Calculated properties

monoclinic CrCl3 / LAK / total magnetic moment: 3.0 μB/formula unit
SrSn2P2 (No. 166) / DFT-r2SCAN / net magnetic moment: 0.00 μB/formula unit
LaU3As4 (No. 221) / HISS (remark: doubtful: the cells may be in different spin or electronic states, so their differences needn't come from the stated change; another spin order may be lower) / net magnetic moment: 7.50 μB/formula unit
MnRhSi (P-62m) / DFT-r2SCAN / magnetic moment: 3.98 μB per formula unit
La2ZnFeO6 (No. 148) / DFT-r2SCAN (remark: the magnetic order is undecided) / magnetic moment: 0.00 μB/formula unit
GdAlO3 perovskite (Pnma) / DFT-r2SCAN / total magnetic moment per formula unit: 0.00 μB
Th2Mg3Cd (No. 194) / r²SCAN+rVV10 / total magnetic moment: 0.00 μB/formula unit
Ti2O3 (No. 9) / r²SCAN+U / magnetic moment per formula unit: 0.00 μB